Simulation summary

| Compound | Space group | Case | Method | Remark | Result |
|---|---|---|---|---|---|
| Ni₁₃Pt₃ | Amm2 | - | r2SCAN meta-GGA | - | intraband plasma frequency 5.50 eV; Fermi-surface rms average of v_F 3.27 ×10⁵ m/s; interconnect figure of merit ρλ 7.30 ×10⁻¹⁶ Ω m²; ω_p,min 5.46 eV; largest principal value of ω_p 5.53 eV; ρ × λ (best axis) 7.06 ×10⁻¹⁶ Ω m² |
| ordered AgI₀.₅Cl₀.₅ | P4/mmm | - | r²SCAN+D3(BJ) | - | orientationally averaged electronic relative permittivity ε_r,∞ 5.518; long-wavelength index of refraction (isotropic average) 2.349 |
| RbSbB₂O₆ | Cc | - | r2SCAN meta-GGA | - | static dielectric constant ε_0 7 |
| Nb₃SBr₇ | P3m1 | - | r²SCAN and r²SCAN+rVV10 | - | high-frequency dielectric constant ε_∞ 6.28; ionic contribution to the dielectric constant 1.72; refractive index 2.51; optical birefringence 0.422; reflectance R (hν < E_g) 0.184; α_el 42.2 Å³ per formula unit |
| V2Pd | P4/nmm | - | PET-OMat-S (machine-learned potential) | - | C44 48.01 GPa; Poisson's ratio (Voigt–Reuss–Hill average) 0.382; polycrystalline P-wave velocity 5.332 km/s; shear sound speed (polycrystalline) 2.333 km/s; elastic Debye temperature θ_D 324.8 K |
| C₂H₈Br₃CuNO | P1̄ | - | r²SCAN+rVV10 | - | largest sphere-integrated spin magnetic moment 0.50 μB |
| In2Pb3S3Te3 | R3m | - | MS1 | - | electronic density of states near the Fermi level (within about 0.4 eV) 0.259 states/eV per atom |
| Ni₂TaAl | P6₃/mmc | - | r2SCAN meta-GGA | - | saturation magnetic polarisation J_s 0.039 T; degree of spin polarisation at the Fermi energy 40 % |
| ordered In₀.₇₅Ga₀.₂₅P | R3̄m | - | DFT (PBEsol) | - | electronic density of states near the Fermi level (within about 0.2 eV) 0.510 states/eV per atom |
| KSb(CO₃)₂ | C2/c | - | r2SCAN meta-GGA | - | formation energy -1.5 eV atom⁻¹ |
| Sr₅Ge₂N₆ | C2/c | calculated at 300 K | r2SCAN meta-GGA | - | lattice thermal conductivity along the a axis 1.2 W m⁻¹ K⁻¹; lattice thermal conductivity along [010] 1.0 W m⁻¹ K⁻¹; lattice thermal conductivity along [001] 1.1 W m⁻¹ K⁻¹ |
| CaTeO₃ | R3̄ | - | HSE06 hybrid DFT | - | calculated lowest direct bandgap 4.67 eV; calculated E_gap with SO coupling 4.64 eV |
| ZnSe(100) (F4̄3m) on AlGaAs₂(001) (P4̄m2) [zincblende (100)], lattice match 4 | - | - | r²SCAN+rVV10 | - | shortest interatomic distance across the interface 2.39 Å |
| Sc₂FeCo₃ | R3̄m | - | r2SCAN meta-GGA | doubtful | formation energy -0.3 eV atom⁻¹ |
| MgNiP₂O₇ | P1̄ | - | r²SCAN+U | - | elastic stiffness C24 -1.6 GPa; elastic stiffness C25 17.8 GPa; elastic stiffness C26 12.2 GPa; elastic stiffness C34 1.2 GPa; elastic stiffness C35 4.8 GPa; elastic stiffness C36 -8.8 GPa |
| CsAgF₃ | I4/mcm | (110) surface, terminated by a half-occupied layer of Cs over F, from the bulk band edges | r2SCAN meta-GGA | - | CBM depth below vacuum 4.6 eV |
| La3Pd4Ga4 | Immm | - | r2SCAN meta-GGA | - | density of states at the Fermi energy 0.69 per eV per atom |
| Nd₂S₃ | Pnma | calculated at 600 K | r2SCAN meta-GGA | - | lattice thermal conductivity κ_L of an individual 100 nm crystallite along the a axis 1.1 W m⁻¹ K⁻¹; lattice contribution to the thermal conductivity along b within one grain of size 100 nm 1.6 W m⁻¹ K⁻¹; κ_L along c in a single 100 nm grain 0.91 W m⁻¹ K⁻¹ |
| C₄H₅F₂NO₂ | P2₁/c | - | r²SCAN+rVV10 | - | shear modulus 8.3 GPa; modulus of elasticity 21.3 GPa; Poisson coefficient 0.29; mass per unit volume 1.87 g/cm^3; bulk modulus −V(∂P/∂V) 16.2 GPa; universal anisotropy index A^U 0.62 |
| RbLi2ScCl6 | R-3 | - | r²SCAN+rVV10 | - | conduction-band effective mass parallel to the ab plane 6.3 m_0 |
| a-Se-Ge-As (14 at.% Ge and 8 at.% As, balance Se) | - | - | r²SCAN+rVV10 | a learned potential made the glass | ε_∞ 6.62; static dielectric constant ε_0 8.37 |
| SrLaPd₂Sb₂ | P3̄m1 | - | r²SCAN+rVV10 | - | Sb-site V_zz -13.5 ×10²¹ V/m²; Sb quadrupolar asymmetry parameter η_Q 0.00; magnitude of C_Q(Sb) 177 MHz; highest nuclear quadrupole resonance frequency of antimony 53.1 MHz |
| Al₂Te₃ | I4₁md | - | r2SCAN meta-GGA | - | conduction-band effective mass 0.40 m_0 |
| Sn₂S₃ | R3̄m | - | rVV10 | - | electronic density of states near the Fermi level (within about 0.2 eV) 0.367 states/eV per atom |